compound  symmetry  case  method  density of states within about 0.4 eV of the Fermi level [states/eV per atom]
monoclinic WAl4 intermetallic  Cm  aluminum-site lead (Pb(Al)) (site 4 of 7), 1/24 substitution  WC  0.266